At the r2SCAN level, WCoB (space group Pnma) shows an ε2 at 3 eV excluding the intraband (Drude) term of 20 and an ε2 at 5 eV excluding the intraband (Drude) term of 12.
According to r2SCAN, Pt₃CuAs₈ (space group R-3) has an ε2 at 0.5 eV excluding the intraband (Drude) term of 14, an ε2 at 0.75 eV excluding the intraband (Drude) term of 20, an ε2 at 1 eV excluding the intraband (Drude) term of 15, an ε2 at 1.25 eV excluding the intraband (Drude) term of 16, an ε2 at 1.5 eV excluding the intraband (Drude) term of 20 and an ε2 at 2 eV excluding the intraband (Drude) term of 24.
At the r2SCAN level, SrMg₂Cu₂Sn₂ (space group R-3m) shows an ε2 at 0.5 eV excluding the intraband (Drude) term of 4.6, an ε2 at 0.75 eV excluding the intraband (Drude) term of 2.8, an ε2 at 1 eV excluding the intraband (Drude) term of 3.1, an ε2 at 1.25 eV excluding the intraband (Drude) term of 8.5, an ε2 at 1.5 eV excluding the intraband (Drude) term of 10 and an ε2 at 2 eV excluding the intraband (Drude) term of 19.
According to r2SCAN, Mg8Pd2Sn (space group Imm2) has an ε2 at 3 eV excluding the intraband (Drude) term of 8.4 and an ε2 at 5 eV excluding the intraband (Drude) term of 3.3.
At the r2SCAN level, Ti₅RuRh₄ (space group P4/mmm) shows an ε2 at 0.5 eV excluding the intraband (Drude) term of 56, an ε2 at 0.75 eV excluding the intraband (Drude) term of 29, an ε2 at 1 eV excluding the intraband (Drude) term of 19, an ε2 at 1.25 eV excluding the intraband (Drude) term of 18, an ε2 at 1.5 eV excluding the intraband (Drude) term of 17 and an ε2 at 2 eV excluding the intraband (Drude) term of 16.
At the r2SCAN level, Ta₄NiGe (space group P4/mcc) shows an ε2 at 3 eV excluding the intraband (Drude) term of 19 and an ε2 at 5 eV excluding the intraband (Drude) term of 11.
At the r2SCAN level, MoZn13 (space group C2/m) shows an ε2 at 0.5 eV excluding the intraband (Drude) term of 65, an ε2 at 0.75 eV excluding the intraband (Drude) term of 46, an ε2 at 1 eV excluding the intraband (Drude) term of 36, an ε2 at 1.25 eV excluding the intraband (Drude) term of 34, an ε2 at 1.5 eV excluding the intraband (Drude) term of 34 and an ε2 at 2 eV excluding the intraband (Drude) term of 30.
According to r2SCAN, Ca₃Pd₇As₄ (space group C2/m) has an ε2 at 3 eV excluding the intraband (Drude) term of 11 and an ε2 at 5 eV excluding the intraband (Drude) term of 5.6.